Crystal & Space group & System & Method & Remark & Result \\
\hline
cubic ScB12 & #225 & 4.5 GPa & HSE06 hybrid DFT & - & DOS near E_F (about ±0.4 eV) 0.065 states/eV per atom \\
ω-Nb & - & - & SCAN & - & DOS near E_F (about ±0.4 eV) 0.957 states/eV per atom \\
SrCu3S3O & Pm & - & DFT (PBEsol) & - & DOS near E_F (about ±0.4 eV) 0.349 states/eV per atom; maximum phonon frequency at Γ (simulation cell) 458.3 cm^-1 \\
cubic CrCo2Ga & #225 & - & r2SCAN meta-GGA & doubtful: the average over energy may be far from the value at the Fermi level itself, and can even change the other way & DOS near E_F (about ±0.4 eV) 0.820 states/eV per atom \\